{"compound": "thallium erbium telluride (TlEr3Te2)", "space_group": "C2/m, #12", "system": "temperature: 300", "method": "r2SCAN+rVV10", "share of the heat-carrying phonons' scattering that is by four-phonon collisions at 300 K by the Boltzmann equation in r2SCAN [%]": 10.3, "free path beyond which half of the heat is carried at 300 K by the Boltzmann equation in r2SCAN [nm]": 36.2}
{"compound": "bismuth tantalum sulfide (BiTa3S6)", "space_group": "P6_322, #182", "system": "temperature: 300", "method": "r2SCAN", "share of the heat-carrying phonons' scattering that is by four-phonon collisions at 300 K by the Boltzmann equation in r2SCAN [%]": 7.2, "free path beyond which half of the heat is carried at 300 K by the Boltzmann equation in r2SCAN [nm]": 55.4}
{"compound": "tin iridium oxide (Sn7Ir3O20)", "space_group": "Cmmm, #65", "system": "temperature: 300", "method": "r2SCAN", "share of the heat-carrying phonons' scattering that is by four-phonon collisions at 300 K by the Boltzmann equation in r2SCAN [%]": 4.3, "free path beyond which half of the heat is carried at 300 K by the Boltzmann equation in r2SCAN [nm]": 99.8, "rise in the lattice thermal conductivity in r2SCAN at 300 K with one isotope of each element [%]": 3.4}
{"compound": "HgIn4Te3", "space_group": "I-42m", "system": "temperature: 300", "method": "r2SCAN+rVV10", "share of the heat-carrying phonons' scattering that is by four-phonon collisions at 300 K by the Boltzmann equation in r2SCAN [%]": 39.7, "free path beyond which half of the heat is carried at 300 K by the Boltzmann equation in r2SCAN [nm]": 2.9}
{"compound": "lanthanum tin oxide (La2SnO)", "space_group": "Cmcm, #63", "system": "temperature: 300", "method": "r2SCAN", "share of the heat-carrying phonons' scattering that is by four-phonon collisions at 300 K by the Boltzmann equation in r2SCAN [%]": 10.0, "free path beyond which half of the heat is carried at 300 K by the Boltzmann equation in r2SCAN [nm]": 23.1}
{"compound": "Si2Te", "space_group": "Cmcm", "method": "r2SCAN+D4", "share of the heat-carrying phonons' scattering that is by four-phonon collisions at 300 K by the Boltzmann equation in r2SCAN [%]": 9.9, "free path beyond which half of the heat is carried at 300 K by the Boltzmann equation in r2SCAN [nm]": 39.7}